DFT results

r2SCAN predicts that Ag2Te2O7 (Imma) has an electrons per atom (filled shells, O 2p) of 4.9 and a band centre from the Fermi level (filled shells, O 2p) of -4.16 eV.